Computed values

Crystal; Space group; Theory; Remark; Bulk modulus divided by modulus of rigidity; Longitudinal sound velocity [km s⁻¹]; S-wave velocity V_S [km s⁻¹]; Average speed of sound [km s⁻¹]; θ_Debye [K]; κ_L,min [W/m-K]
tetragonal Sm2Ti2O5S2; I4/mmm, #139; DFT-r2SCAN; -; 2.13; 6.54; 3.51; 3.92; 470; 1.2
tetragonal Zr2MoSi2; P4/mbm, #127; DFT-r2SCAN; metallic, and in good metals electrons carry most of the heat; 1.56; 7.01; 4.12; 4.57; 528; 1.3
orthorhombic Rb2SeO4; Pnma, #62; DFT-r2SCAN; -; 2.03; 3.38; 1.84; 2.06; 230; 0.55
orthorhombic Sr3CuFe2O8; Pmm2, #25; r²SCAN+U; metallic, and in good metals electrons carry most of the heat; 1.90; 6.49; 3.61; 4.02; 520; 1.4